Calculated properties

r2SCAN+U run on TiV5(PO4)6 (space group P1) finished: largest spin moment within a sphere = 2.16 μB
r2SCAN run on MgAl2O4 (space group No. 12) finished: shear modulus = 38 GPa, Young's modulus = 105 GPa; vs observed: MgAl2O4 (Fd-3m): shear modulus 108 GPa; MgAl2O4 (spinel, Fd-3m): Young's modulus 260 GPa (298 K)
HSE06 run on Ti6NbBi (space group Amm2), Pb substituting for Bi, 1 in 4 finished: density of states within about 0.4 eV of the Fermi level = 0.746 states/eV per atom
r2SCAN run on Hf2Ti4Al3C3 (space group No. 15) finished: states at the Fermi level per eV per atom of its element (Hf 5d) = 0.51, states at the Fermi level per eV per atom of its element (Ti 3d) = 0.57, states at the Fermi level per eV per atom of its element (Al 3p) = 0.11, states at the Fermi level per eV per atom of its element (C 2p) = 0.042
r2SCAN+rVV10 run on AgPdBr3 (space group No. 2) finished: nearest neighbours (Pd–Br) = 2.45 Å, nearest neighbours (Ag–Br) = 2.70 Å
r2SCAN+rVV10 run on SbSe (space group P-3m1) finished: rms displacement along one axis at 0 K (Sb) = 0.045 Å, rms displacement along one axis at 0 K (Se) = 0.047 Å
r2SCAN+rVV10 run on Rb2PuS3 (space group C2/m) finished: effective density of valence states at 300 K = 3.6e+20 per cm³, distance to the next valence band of its spin = 0.00 eV, distance to the valence top of the other spin = 0.51 eV
r2SCAN run on hexagonal Na3P (space group P63/mmc), (10-11) surface, ending in Na over 2 Na, from the bulk band edges finished: surface ionization energy = 2.65 eV